Computed values

With r²SCAN+D3(BJ), we obtain for hexagonal BCs₃S₃ in #176 a conventional cell volume of 707.7 Å³ and a number of formula units Z of 2.